DFT results

| formula | space group | functional | result |
|---|---|---|---|
| Sn4SbSe7 | Cm | r²SCAN+rVV10 | formation energy relative to the convex hull 39 meV atom⁻¹; cohesive energy 3.35 eV/atom; density of states at the Fermi level 0.29 per eV per atom; γ_bare 8.3 mJ/(mol K²); density ρ 5.90 g/cm^3; formation energy per atom including spin-orbit coupling -0.379 eV/atom |
| Sc2FeInC | P4/mmm | r²SCAN | formation energy relative to the convex hull 50 meV atom⁻¹; cohesive energy 5.04 eV/atom; density of states at the Fermi level 0.38 per eV per atom; γ_bare 4.55 mJ/(mol K²); density ρ 5.54 g/cm^3 |